[r2SCAN] MnPd8Pt2 in C2/m, #12: E_hull = 17 meV atom⁻¹, E_coh = 4.46 eV per atom, electronic density of states at the Fermi level N(EF) = 1.12 per eV per atom, Sommerfeld constant without mass enhancement = 29.0 mJ/(mol K²), crystal density = 13.09 g cm⁻³, spin-orbit-corrected formation energy per atom = -0.158 eV per atom
[r2SCAN+U] Pu7SiCl12 in R-3, #148: E_hull = 0.0 meV atom⁻¹, electronic density of states at the Fermi level N(EF) = 0.61 per eV per atom, Sommerfeld constant without mass enhancement = 28.8 mJ/(mol K²), crystal density = 5.52 g cm⁻³
[r2SCAN+rVV10] vacancy-ordered double perovskite caesium hexachloroplatinate (Cs2PtCl6): lattice vibrational entropy at 50 K = 62.1 J/(mol K), lattice vibrational entropy at 100 K = 144.9 J/(mol K), lattice vibrational entropy at 200 K = 266.4 J/(mol K), lattice vibrational entropy at 298 K = 348.3 J/(mol K), lattice vibrational entropy at 600 K = 499.5 J/(mol K), lattice vibrational entropy at 1000 K = 612.9 J/(mol K)
[PBEsol+DMFT] Nb2Ga3 in P-1, #2: coefficient of the T-linear term in the electronic heat capacity = 5.230 mJ/(mol K²)
[r2SCAN] Mo3Al2GeSi3 in C2, #5: E_hull = 22 meV atom⁻¹, E_coh = 5.03 eV per atom, electronic density of states at the Fermi level N(EF) = 0.52 per eV per atom, Sommerfeld constant without mass enhancement = 11.07 mJ/(mol K²), crystal density = 6.50 g cm⁻³
[r2SCAN] SrMnPtO6 in P312: heat capacity at constant volume (50 K) = 29.7 J/(mol K), heat capacity at constant volume (100 K) = 69.3 J/(mol K), heat capacity at constant volume (200 K) = 132.3 J/(mol K), heat capacity at constant volume (298 K) = 169.2 J/(mol K), heat capacity at constant volume (600 K) = 207.9 J/(mol K), heat capacity at constant volume (1000 K) = 217.8 J/(mol K)
[r2SCAN+rVV10] indium monobismuthide (InBi) in Cmce, #64: E_hull = 83 meV atom⁻¹, E_coh = 2.55 eV per atom, electronic density of states at the Fermi level N(EF) = 0.54 per eV per atom, Sommerfeld constant without mass enhancement = 2.56 mJ/(mol K²), crystal density = 9.29 g cm⁻³, spin-orbit-corrected formation energy per atom = 0.038 eV per atom
[a learned potential, harmonic, on a structure that the potential relaxed and DFT didn't] TiBe in Pm-3m, #221: upper-to-lower edge frequency ratio of the lowest phonon band gap (machine-learning potential, 1 if no gap) = 1.39, ZPE (MLIP) = 63.3 meV atom⁻¹, S_vib (298 K, MLIP) = 37.6 J/(mol K)
[r2SCAN] Zr2TiNi2Pd2As4 in Pm, #6: E_hull = 50 meV atom⁻¹, E_coh = 4.92 eV per atom, electronic density of states at the Fermi level N(EF) = 0.12 per eV per atom, Sommerfeld constant without mass enhancement = 3.1 mJ/(mol K²), crystal density = 7.80 g cm⁻³
[r2SCAN] TiCuGeSi in P4/nmm, #129: E_hull = 54 meV atom⁻¹, E_coh = 4.65 eV per atom, electronic density of states at the Fermi level N(EF) = 0.51 per eV per atom, Sommerfeld constant without mass enhancement = 4.80 mJ/(mol K²), crystal density = 6.16 g cm⁻³
[r2SCAN] Cr5As in C2/m, #12: E_hull = 170 meV atom⁻¹, E_coh = 3.35 eV per atom, electronic density of states at the Fermi level N(EF) = 0.32 per eV per atom, Sommerfeld constant without mass enhancement = 4.50 mJ/(mol K²), crystal density = 6.57 g cm⁻³
[r2SCAN] TiNbVZn in P4mm, #99: E_hull = 90 meV atom⁻¹, E_coh = 4.38 eV per atom, electronic density of states at the Fermi level N(EF) = 1.02 per eV per atom, Sommerfeld constant without mass enhancement = 9.60 mJ/(mol K²), crystal density = 6.82 g cm⁻³
[r2SCAN] NbVRh2 in P4/mmm: E_hull = 23 meV atom⁻¹, E_coh = 5.94 eV per atom, electronic density of states at the Fermi level N(EF) = 0.76 per eV per atom, Sommerfeld constant without mass enhancement = 7.12 mJ/(mol K²), crystal density = 9.86 g cm⁻³
[r2SCAN, harmonic] Sc2MgSi2 in P4/mbm: r2SCAN ratio of the top to the bottom of the first phonon gap (1 if gapless) = 1.3, DFT-r2SCAN zero point energy = 44.7 meV atom⁻¹, vibrational contribution to the entropy at 298 K using the r²SCAN functional = 121.0 J/(mol K)
[r2SCAN] Nb15In in Pm-3m, #221: E_hull = 6 meV atom⁻¹, E_coh = 6.19 eV per atom, electronic density of states at the Fermi level N(EF) = 1.15 per eV per atom, Sommerfeld constant without mass enhancement = 43.5 mJ/(mol K²), crystal density = 8.58 g cm⁻³
[r2SCAN+rVV10] amorphous Ta60Si40 oxide (remark: a learned potential made the glass): phonon entropy Sph (T = 300 K) = 2.16 k_B per atom, phonon zero-point energy = 84.0 meV atom⁻¹
[PBEsol+DMFT] IrPt2CoAl4 in Cmmm: coefficient of the T-linear term in the electronic heat capacity = 7.064 mJ/(mol K²)
[r2SCAN] CaAg2 in Imma, #74: heat capacity at constant volume (50 K) = 36.3 J/(mol K), heat capacity at constant volume (100 K) = 60.0 J/(mol K), heat capacity at constant volume (200 K) = 70.5 J/(mol K), heat capacity at constant volume (298 K) = 72.9 J/(mol K), heat capacity at constant volume (600 K) = 74.4 J/(mol K), heat capacity at constant volume (1000 K) = 74.7 J/(mol K)
[r2SCAN+U] chromium orthoniobate (CrNbO4) in I41md, #109: lattice vibrational entropy at 50 K = 4.2 J/(mol K), lattice vibrational entropy at 100 K = 18.6 J/(mol K), lattice vibrational entropy at 200 K = 58.8 J/(mol K), lattice vibrational entropy at 298 K = 97.8 J/(mol K), lattice vibrational entropy at 600 K = 186.0 J/(mol K), lattice vibrational entropy at 1000 K = 258.0 J/(mol K)
[r2SCAN+rVV10] Mn3Cr3Te8 in R-3m: E_hull = 15 meV atom⁻¹, E_coh = 3.46 eV per atom, electronic density of states at the Fermi level N(EF) = 0.21 per eV per atom, Sommerfeld constant without mass enhancement = 6.9 mJ/(mol K²), crystal density = 5.85 g cm⁻³, spin-orbit-corrected formation energy per atom = -0.473 eV per atom
[r2SCAN+rVV10] SrLaPd in Cmcm, #63: E_hull = 44 meV atom⁻¹, E_coh = 4.04 eV per atom, electronic density of states at the Fermi level N(EF) = 0.91 per eV per atom, Sommerfeld constant without mass enhancement = 6.45 mJ/(mol K²), crystal density = 5.34 g cm⁻³
[a learned potential, harmonic, at constant volume, without any electrons' part, on a structure that the potential relaxed and DFT didn't] iron(III) titanate (Fe2TiO5) in C2/c, #15: harmonic vibrational heat capacity at T = 298 K using a machine-learning force field (MLFF) = 150.4 J/(mol K); vs experiment: Fe2TiO5 (pseudobrookite, Cmcm): heat capacity = 164.3 J/(mol K) (298 K)
[r2SCAN] YbPtZn in Pnma, #62: E_hull = 0.0 meV atom⁻¹, E_coh = 4.04 eV per atom, electronic density of states at the Fermi level N(EF) = 0.65 per eV per atom, Sommerfeld constant without mass enhancement = 4.62 mJ/(mol K²), crystal density = 12.57 g cm⁻³, spin-orbit-corrected formation energy per atom = -0.983 eV per atom
[r2SCAN] TaNb6V in Cmmm, #65: E_hull = 48 meV atom⁻¹, E_coh = 6.38 eV per atom, electronic density of states at the Fermi level N(EF) = 1.22 per eV per atom, Sommerfeld constant without mass enhancement = 23.04 mJ/(mol K²), crystal density = 9.29 g cm⁻³, spin-orbit-corrected formation energy per atom = 0.020 eV per atom